Calculations on ClFO6Sc2Se2 (Pm) with GGA-PBEsol yield a mean electron effective mass of 2.04 m_e.
With GGA-PBEsol, we obtain for Hg2MgS4Zn (I-42m) a mean electron effective mass of 0.11 m_e.
With r²SCAN, we obtain for cubic Cl6K2Sn a mean electron effective mass of 0.48 m_e.
Calculations on Mn2O9PuSr3 (C2/m) with r2SCAN+U yield a mean electron effective mass of 0.61 m_e.
With r²SCAN, we obtain for InLaO4Sr (I4mm) a mean electron effective mass of 0.74 m_e.
Calculations on MoSTe (R3m) with r2SCAN+rVV10 yield a mean electron effective mass of 0.69 m_e.
With GGA-PBEsol, we obtain for Na2O3Pd (C2/m) a mean electron effective mass of 1.34 m_e.
With r²SCAN, we obtain for Mg2TeS (Cm) a mean electron effective mass of 0.29 m_e.
Calculations on Cl4KNa2Tl (P2/m) with TASK yield a mean electron effective mass of 0.92 m_e.
With r2SCAN+rVV10, we obtain for BaBr6Ga2 (R3) a mean electron effective mass of 1.30 m_e.
Calculations on Cl4Cs2I2Te (I4/mmm) with r2SCAN+rVV10 yield a mean electron effective mass of 0.39 m_e.
With r2SCAN+rVV10, we obtain for CaRb2Se4Sn2 (C2/m) a mean electron effective mass of 0.35 m_e.
With r2SCAN+rVV10, we obtain for CeNaSTe (R3m) a mean electron effective mass of 19.00 m_e.
With GGA-PBEsol, we obtain for Cl2Cs2F2Pb (I4/mmm) a mean electron effective mass of 0.55 m_e.
Calculations on Br4Cl2Rb2W (C2/m) with r2SCAN+U+rVV10 yield a mean electron effective mass of 4.70 m_e.
With r2SCAN+U+rVV10, we obtain for K3AgMnCl6 (R-3c) a mean electron effective mass of 0.49 m_e.